Computed values

Task: estimate the r2SCAN+rVV10 result for Mo3ReSb4O4F36 (P1) (remark: the magnetic order is undecided).
Answer: total spin moment per formula unit 1.00 μB

Q: What does LDA give for Sc4ZrN5 (Immm, no. 71)?
A: The total spin moment per formula unit is 0.00 μB.

Task: estimate the r²SCAN result for Sr6Si2NH (R-3).
Answer: total spin moment per formula unit 0.00 μB

Q: What does r²SCAN give for Cu2GaTe3 (Imm2, no. 44)?
A: The total spin moment per formula unit is 0.00 μB.

Q: What does r²SCAN give for Pd5AgSn2 (Pbam, no. 55)?
A: The total spin moment per formula unit is 0.00 μB.

Task: estimate the r²SCAN result for Li5SmPb2 (I4_1/amd, no. 141) (remark: 4f moments left out).
Answer: total spin moment per formula unit 0.00 μB

Q: What does r²SCAN give for Li3CaMnN3 (R-3, no. 148)?
A: The total spin moment per formula unit is 0.00 μB.

Task: estimate the HSE result for Ba2SrIn2O6 (C2/c, no. 15).
Answer: total spin moment per formula unit 0.00 μB

Task: estimate the r2SCAN+rVV10 result for GdZnPO (R-3m, no. 166).
Answer: total spin moment per formula unit 0.00 μB

Task: estimate the HSE result for Co7Ir (P4/mmm, no. 123) (remark: doubtful: the cell isn't fully relaxed; another spin order may be lower).
Answer: total spin moment per formula unit 15.70 μB

Task: estimate the r2SCAN+rVV10 result for CuZn2GaS4 (I-42m).
Answer: total spin moment per formula unit 0.00 μB

Q: What does r²SCAN give for Cu2FeAlSe4 (I-42m, no. 121)?
A: The total spin moment per formula unit is 0.00 μB.

Q: What does r²SCAN give for Pd3Ga7 (Im-3m, no. 229)?
A: The total spin moment per formula unit is 0.00 μB.

Q: What does GGA-PBEsol give for USn (P6_3/mmc, no. 194) (remark: another spin order may be lower)?
A: The total spin moment per formula unit is 2.80 μB.

Q: What does r²SCAN give for RbCuCoF6 (Cc, no. 9)?
A: The total spin moment per formula unit is 0.00 μB.

Task: estimate the r2SCAN+rVV10 result for Y3BiO6 (Cmc21).
Answer: total spin moment per formula unit 0.00 μB